Calculated properties

Formula & Space group & Theory & Remark & net magnetisation per formula unit [μB] \\
\hline
AlGaN$_{2}$ & #156 & DFT-r2SCAN & - & 0.00 \\
In$_{4}$PtTe$_{2}$ & #140 & DFT-r2SCAN & - & 0.00 \\
C$_{3}$H$_{2}$N$_{2}$Cl$_{12}$ & #1 & PBE+D3 & - & 0.00 \\
Zn2SiO5 & Imm2 & DFT-r2SCAN & - & 0.00 \\
PtRhNi$_{2}$ & #123 & DFT-r2SCAN & - & 3.09 \\
TlLiNa & #164 & DFT-r2SCAN & - & 0.00 \\
SmTh3N4 & Pm-3m & DFT-r2SCAN & 4f moments left out & 0.00 \\
NiK$_{2}$Cl$_{6}$ & #164 & r2SCAN+rVV10 & - & 0.00 \\